Simulation summary

Q: What does r2SCAN give for MgZrCuAu (space group F4̄3m, #216)?
A: The convex hull distance ΔE_hull is 4 meV per atom, the cohesive energy (E_coh) is 4.10 eV per atom, the total density of states (TDOS) at EF is 0.41 per eV per atom, the bare electronic specific heat coefficient γ is 3.88 mJ/(mol K²), the calculated density is 8.95 g/cm3 and the energy of formation including the spin-orbit interaction is -0.440 eV per atom.

Q: What does r2SCAN give for Y₂Pt₉Sn (space group P4/mmm, #123)?
A: The convex hull distance ΔE_hull is 0.0 meV per atom, the cohesive energy (E_coh) is 6.05 eV per atom, the total density of states (TDOS) at EF is 0.56 per eV per atom, the bare electronic specific heat coefficient γ is 15.7 mJ/(mol K²), the calculated density is 16.81 g/cm3 and the energy of formation including the spin-orbit interaction is -0.791 eV per atom.

Q: What does r2SCAN give for BaMg₂Sn₂ (space group P4/nmm, #129)?
A: The convex hull distance ΔE_hull is 0.0 meV per atom, the cohesive energy (E_coh) is 2.97 eV per atom, the total density of states (TDOS) at EF is 0.17 per eV per atom, the bare electronic specific heat coefficient γ is 2.00 mJ/(mol K²), the calculated density is 4.78 g/cm3 and the energy of formation including the spin-orbit interaction is -0.581 eV per atom.

Q: What does r2SCAN give for Ba₃CuAu₂ (space group Pnma, #62)?
A: The convex hull distance ΔE_hull is 21 meV per atom, the cohesive energy (E_coh) is 3.34 eV per atom, the total density of states (TDOS) at EF is 0.70 per eV per atom, the bare electronic specific heat coefficient γ is 9.84 mJ/(mol K²), the calculated density is 7.19 g/cm3 and the energy of formation including the spin-orbit interaction is -0.529 eV per atom.

Task: estimate the r2SCAN result for PdAuSnSb (space group P3m1, #156).
Answer: convex hull distance ΔE_hull 11 meV per atom, cohesive energy (E_coh) 3.61 eV per atom, total density of states (TDOS) at EF 0.37 per eV per atom, bare electronic specific heat coefficient γ 3.52 mJ/(mol K²), calculated density 10.38 g/cm3 and energy of formation including the spin-orbit interaction -0.282 eV per atom

Task: estimate the r2SCAN+rVV10 result for Rb₃TlCe₃Se₈ (space group R3̄m, #166).
Answer: convex hull distance ΔE_hull 72 meV per atom, cohesive energy (E_coh) 4.24 eV per atom, total density of states (TDOS) at EF 1.10 per eV per atom, bare electronic specific heat coefficient γ 38.8 mJ/(mol K²), calculated density 5.01 g/cm3 and energy of formation including the spin-orbit interaction -1.604 eV per atom

Task: estimate the r2SCAN result for Sc₄IrCu₂Ga (space group R3̄m, #166).
Answer: convex hull distance ΔE_hull 0.0 meV per atom, cohesive energy (E_coh) 4.86 eV per atom, total density of states (TDOS) at EF 0.55 per eV per atom, bare electronic specific heat coefficient γ 10.48 mJ/(mol K²), calculated density 6.82 g/cm3 and energy of formation including the spin-orbit interaction -0.628 eV per atom

Task: estimate the r2SCAN result for ScPd₆Ga₂ (space group C2/m, #12).
Answer: convex hull distance ΔE_hull 83 meV per atom, cohesive energy (E_coh) 4.48 eV per atom, total density of states (TDOS) at EF 0.39 per eV per atom, bare electronic specific heat coefficient γ 8.19 mJ/(mol K²) and calculated density 9.91 g/cm3

Q: What does r2SCAN give for Ca₆IrAu (space group P3̄1c, #163)?
A: The convex hull distance ΔE_hull is 47 meV per atom, the cohesive energy (E_coh) is 3.25 eV per atom, the total density of states (TDOS) at EF is 0.64 per eV per atom, the bare electronic specific heat coefficient γ is 12.08 mJ/(mol K²), the calculated density is 3.70 g/cm3 and the energy of formation including the spin-orbit interaction is -0.359 eV per atom.

Q: What does r2SCAN give for Ca₂Cu₄Zn₃Ga (space group P4̄m2, #115)?
A: The convex hull distance ΔE_hull is 69 meV per atom, the cohesive energy (E_coh) is 2.90 eV per atom, the total density of states (TDOS) at EF is 0.42 per eV per atom, the bare electronic specific heat coefficient γ is 10.0 mJ/(mol K²) and the calculated density is 5.75 g/cm3.

Q: What does r2SCAN give for ZrTi₂Ni₃PdAs₄ (space group Pm, #6)?
A: The convex hull distance ΔE_hull is 40 meV per atom, the cohesive energy (E_coh) is 4.83 eV per atom, the total density of states (TDOS) at EF is 0.19 per eV per atom, the bare electronic specific heat coefficient γ is 4.8 mJ/(mol K²) and the calculated density is 7.37 g/cm3.

Q: What does r2SCAN give for PtCu₄ (space group I4/m, #87)?
A: The convex hull distance ΔE_hull is 20 meV per atom, the cohesive energy (E_coh) is 4.36 eV per atom, the total density of states (TDOS) at EF is 0.31 per eV per atom, the bare electronic specific heat coefficient γ is 3.65 mJ/(mol K²), the calculated density is 12.11 g/cm3 and the energy of formation including the spin-orbit interaction is -0.102 eV per atom.

Task: estimate the r2SCAN result for Hf₂Zr₂C₃ (space group C2/m, #12).
Answer: convex hull distance ΔE_hull 18 meV per atom, cohesive energy (E_coh) 7.65 eV per atom, total density of states (TDOS) at EF 0.30 per eV per atom, bare electronic specific heat coefficient γ 4.97 mJ/(mol K²), calculated density 9.32 g/cm3 and energy of formation including the spin-orbit interaction -0.949 eV per atom

Q: What does r2SCAN give for A15 Nb3Os (space group Pm-3n)?
A: The convex hull distance ΔE_hull is 0.0 meV per atom, the cohesive energy (E_coh) is 7.16 eV per atom, the total density of states (TDOS) at EF is 0.65 per eV per atom, the bare electronic specific heat coefficient γ is 6.16 mJ/(mol K²), the calculated density is 11.43 g/cm3 and the energy of formation including the spin-orbit interaction is -0.315 eV per atom.
Experimentally, it has a density of 11.59 g/cm³.

Q: What does r2SCAN give for La₈Mg₂Ag (space group C2/m, #12)?
A: The convex hull distance ΔE_hull is 50 meV per atom, the cohesive energy (E_coh) is 3.49 eV per atom, the total density of states (TDOS) at EF is 1.14 per eV per atom, the bare electronic specific heat coefficient γ is 29.6 mJ/(mol K²) and the calculated density is 5.69 g/cm3.

Q: What does r2SCAN give for NiPdB (space group Fdd2, #43)?
A: The convex hull distance ΔE_hull is 67 meV per atom, the cohesive energy (E_coh) is 5.20 eV per atom, the total density of states (TDOS) at EF is 0.39 per eV per atom, the bare electronic specific heat coefficient γ is 2.76 mJ/(mol K²) and the calculated density is 9.02 g/cm3.